Simulation summary

## SbO2F (Pnna, #52)
DFT (r2SCAN) results
first-neighbor distance r(Sb–O): 1.94 angstrom
first-neighbor distance r(Sb–F): 2.09 angstrom

## Ni12GeB5 (Immm, #71)
DFT (r2SCAN) results
B–B nearest-neighbor distance: 1.78 angstrom
first-neighbor distance r(Ni–B): 1.98 angstrom
first-neighbor distance r(Ni–Ge): 2.38 angstrom

## V4LuGd3O16 (C222, #21)
DFT (r2SCAN) results
first-neighbor distance r(V–O): 1.71 angstrom
first-neighbor distance r(Lu–O): 2.27 angstrom
first-neighbor distance r(Gd–O): 2.31 angstrom

## Fe3LiCl9 (Cc, #9)
r²SCAN+U+rVV10 results
first-neighbor distance r(Fe–Cl): 2.13 angstrom
first-neighbor distance r(Li–Cl): 2.29 angstrom

## C13H8Br3CuN2O (Pc)
r²SCAN+rVV10 results
first-neighbor distance r(N–Cu): 1.92 angstrom
first-neighbor distance r(Cu–Br): 2.38 angstrom

## ZrCaCl6 (P-31c, #163)
r²SCAN+rVV10 results
first-neighbor distance r(Zr–Cl): 2.47 angstrom
first-neighbor distance r(Ca–Cl): 2.73 angstrom

## GaCu3Mg2 (P63/mmc, #194)
DFT (r2SCAN) results
Cu–Cu nearest-neighbor distance: 2.45 angstrom
first-neighbor distance r(Cu–Ga): 2.48 angstrom
first-neighbor distance r(Mg–Cu): 2.85 angstrom

## Mo2VTe6 (C2/m, #12)
r²SCAN+rVV10 results
first-neighbor distance r(Mo–Te): 2.68 angstrom
first-neighbor distance r(V–Te): 2.71 angstrom

## CoNaF3 (Pnma, #62)
r²SCAN+U results
first-neighbor distance r(Co–F): 2.04 angstrom
first-neighbor distance r(Na–F): 2.25 angstrom

## TcCrF6 (C2/m, #12)
r²SCAN+U results
first-neighbor distance r(Cr–F): 1.92 angstrom
first-neighbor distance r(Tc–F): 1.99 angstrom

## LiCl2 (P-1)
r²SCAN+rVV10 results
Cl–Cl nearest-neighbor distance: 2.04 angstrom
first-neighbor distance r(Li–Cl): 2.38 angstrom

## Ni2ZnRb3F9 (P-3m1, #164)
r²SCAN+U results
first-neighbor distance r(Ni–F): 2.04 angstrom
first-neighbor distance r(Zn–F): 2.05 angstrom
first-neighbor distance r(Rb–F): 2.88 angstrom

## Li3Y3TiTe8 (R-3m)
r²SCAN+rVV10 results
first-neighbor distance r(Ti–Te): 2.85 angstrom
first-neighbor distance r(Li–Te): 2.98 angstrom
first-neighbor distance r(Y–Te): 3.05 angstrom

## NiAs-type platinum monobismuthide (P63/mmc, #194)
DFT (r2SCAN) results
Pt–Pt nearest-neighbor distance: 2.77 angstrom
first-neighbor distance r(Pt–Bi): 2.88 angstrom

## K12Cs2Se7 (P-6, #174)
r²SCAN+rVV10 results
first-neighbor distance r(K–Se): 3.15 angstrom
first-neighbor distance r(Cs–Se): 3.97 angstrom

## MnAgCs2Cl5 (Cmc21, #36)
r²SCAN+U+rVV10 results
first-neighbor distance r(Mn–Cl): 2.43 angstrom
first-neighbor distance r(Ag–Cl): 2.51 angstrom
first-neighbor distance r(Cs–Cl): 3.32 angstrom

## Au4CuPd3 (C2/m, #12)
DFT (r2SCAN) results
first-neighbor distance r(Pd–Au): 2.75 angstrom
first-neighbor distance r(Cu–Au): 2.77 angstrom

## Ag2CaSr4 (P21/m, #11)
DFT (r2SCAN) results
first-neighbor distance r(Ca–Ag): 3.07 angstrom
first-neighbor distance r(Sr–Ag): 3.29 angstrom

## Zr2TiIr2 (Immm)
DFT (r2SCAN) results
first-neighbor distance r(Ti–Ir): 2.51 angstrom
first-neighbor distance r(Zr–Ir): 2.84 angstrom

## A15 trichromium silicide
DFT (r2SCAN) results
Cr–Cr nearest-neighbor distance: 2.25 angstrom
first-neighbor distance r(Cr–Si): 2.52 angstrom

## In2Zn4O7 (P63/mmc, #194)
DFT (r2SCAN) results
first-neighbor distance r(Zn–O): 1.95 angstrom
first-neighbor distance r(In–O): 1.96 angstrom

## Ga4RhLaGe2 (P4/mmm, #123)
DFT (r2SCAN) results
Ge–Ge nearest-neighbor distance: 2.40 angstrom
first-neighbor distance r(Rh–Ga): 2.55 angstrom
first-neighbor distance r(La–Ge): 3.33 angstrom

## SrAuAl2 (Cmcm)
DFT (r2SCAN) results
first-neighbor distance r(Au–Al): 2.60 angstrom
first-neighbor distance r(Sr–Au): 3.20 angstrom

## VUSr2O6 (P21/c, #14)
r²SCAN+U results
first-neighbor distance r(V–O): 2.01 angstrom
first-neighbor distance r(U–O): 2.12 angstrom
first-neighbor distance r(Sr–O): 2.53 angstrom

## Pd8ScTe2 (Immm, #71)
DFT (r2SCAN) results
first-neighbor distance r(Pd–Te): 2.67 angstrom
first-neighbor distance r(Sc–Pd): 2.76 angstrom

## Rh9MnMg2 (P4/mmm, #123)
DFT (r2SCAN) results
first-neighbor distance r(Mn–Rh): 2.68 angstrom
Rh–Rh nearest-neighbor distance: 2.68 angstrom
first-neighbor distance r(Mg–Rh): 2.70 angstrom

## CaLa3Rh8 (R3m)
DFT (r2SCAN) results
Rh–Rh nearest-neighbor distance: 2.68 angstrom
first-neighbor distance r(La–Rh): 3.10 angstrom
first-neighbor distance r(Ca–Rh): 3.14 angstrom

## C20H28N2O4 (P-1, #2)
r²SCAN+rVV10 results
first-neighbor distance r(H–N): 1.04 angstrom
first-neighbor distance r(C–H): 1.08 angstrom
first-neighbor distance r(C–O): 1.26 angstrom
C–C nearest-neighbor distance: 1.34 angstrom

## W2AgBaO8 (P-1, #2)
DFT (r2SCAN) results
first-neighbor distance r(W–O): 1.75 angstrom
first-neighbor distance r(Ag–O): 2.09 angstrom
first-neighbor distance r(Ba–O): 2.63 angstrom

## SnMoV4 (Cmmm, #65)
DFT (r2SCAN) results
V–V nearest-neighbor distance: 2.55 angstrom
first-neighbor distance r(V–Mo): 2.72 angstrom
first-neighbor distance r(V–Sn): 2.74 angstrom

## Fe3Ti (Fm-3m, #225)
DFT (r2SCAN) results
Fe–Fe nearest-neighbor distance: 2.53 angstrom
first-neighbor distance r(Ti–Fe): 2.53 angstrom

## In8PtLa2 (P4/mmm, #123)
DFT (r2SCAN) results
first-neighbor distance r(Pt–In): 2.81 angstrom
In–In nearest-neighbor distance: 2.99 angstrom
first-neighbor distance r(La–In): 3.31 angstrom